Calculations on Co2RuGa [Fm-3m] with r2SCAN yield a unit cell volume (16 atoms) of 198.9 Å³.
With r2SCAN, we obtain for PaMn2Si2C [P4/mmm] a unit cell volume of 82.56 Å³, a number of formula units Z of 1 and a volume per atom of 13.76 Å³.
Calculations on AlIrNiFe2 [I4mm, tetragonal] with r2SCAN yield a unit cell volume of 124.5 Å³ and a number of formula units Z of 2.
With HSE06, we obtain for Sn2As3P [Cm, monoclinic] a volume of the unit cell of 332.6 Å³, a number of atoms in the cell of 12 and a volume per atom of 27.72 Å³.